First-principles data

Calculations on Y2SiI2 (#164) with r2SCAN meta-GGA yield a magnetic moment of 0.00 μB per formula unit.
Calculations on TiAlSn (#129) with r2SCAN meta-GGA (remark: the magnetic order is undecided) yield a M_tot per f.u. of 0.14 μ_B.
Calculations on ScOBr (#59) with rev-vdW-DF2 yield a net moment of 0.00 μB/formula unit.
With rSCAN, we obtain for PtVSi (#194) (remark: other calculations of this phase find no net moment) a total magnetic moment per formula unit of 2.34 μB.
With HSE06 hybrid DFT, we obtain for Hf3SnO8 (#2) a magnetic moment of 0.00 μB/formula unit.
With r2SCAN meta-GGA, we obtain for RuRh2Pt9 (#123) a magnetic moment of 0.00 μB/formula unit.
With DFT (PBEsol), we obtain for MnCoW2O8 (#3) (remark: another spin order may be lower) a magnetic moment per formula unit of 7.63 μB.
With r2SCAN+rVV10, we obtain for Ti5O2 (C2/m) a net magnetic moment of 0.00 μB per formula unit.
Calculations on CaPt2 (#194) with r2SCAN meta-GGA yield a M_tot per f.u. of 0.00 μ_B.
With DFT (PBEsol), we obtain for L21 TaCo2Al a total spin moment of 1.96 μB per formula unit.
Calculations on CdZn4Se4S (#44) with r2SCAN meta-GGA yield a net moment per formula unit of 0.00 μB.
With r2SCAN meta-GGA, we obtain for CoNi2Cu2 (#164) a magnetic moment of 3.15 μB per formula unit.
Calculations on YTiGe (#139) with r2SCAN meta-GGA yield a net moment of 1.8 μB/formula unit.
Calculations on FeMoO4Cl (#129) with optB88-vdW (remark: not the ground state) yield a total magnetic moment of 5.00 μB per formula unit.
With WC, we obtain for Ca2Co3Ag (#166) (remark: another spin order may be lower) a magnetic moment of 3.65 μB per formula unit.
With BLYP, we obtain for Cr7Ga (I4/mmm) (remark: doubtful; another spin order may be lower) a magnetic moment of 2.43 μB per formula unit.